formula; space group; theory; smallest vertical gap relative to the band gap Eg, both from DD-r2SCANH [eV]
CoAsS; Pca21; DD-r²SCANH with spin-orbit coupling; 0.36
perovskite YGaO3; Pnma; DD-r²SCANH with spin-orbit coupling; 0.00
GaLa3O6; Cmc2_1, no. 36; DD-r²SCANH with spin-orbit coupling; 0.13
In2CdGeN4; I-42m, no. 121; DD-r²SCANH with spin-orbit coupling; 0.00
Mg6SiO8; Fm-3m, no. 225; DD-r²SCANH; 0.02
K2MgTiO4; Pca21; DD-r²SCANH; 0.00
zinc-blende calcium monotelluride; -; DD-r²SCANH with spin-orbit coupling; 0.14
bridgmanite (magnesium metasilicate); -; DD-r²SCANH; 0.07
Li2ZrWO6; R3; DD-r²SCANH with spin-orbit coupling; 0.07
MoAlZnO4; P-4m2, no. 115; DD-r²SCANH with spin-orbit coupling; 0.09
Sr3BaCs4As4O12; P3, no. 143; DD-r²SCANH with spin-orbit coupling; 0.00